Calculated properties

| compound | space group | theory | phonon-limited electron mean free path at 300 K [nm] | electron-phonon resistivity ρe-ph at T = 300 K [uOhm cm] |
|---|---|---|---|---|
| Fe13Ge3 | Pm-3m | phonons alone in PBEsol, with the spins held in order, at 300 K | 6.7 | 31.24 |